Compound; Symmetry; Theory; Result
Fe2CoPd; P4/mmm; DFT (PBEsol); "volume of the unit cell 48.35 Å³; number of formula units Z 1"
silicon(IV) iodide (SiI4); No. 217; r2SCAN+D4; "volume of the conventional unit cell (10 atoms) 503.4 Å³; volume per atom 50.34 Å³"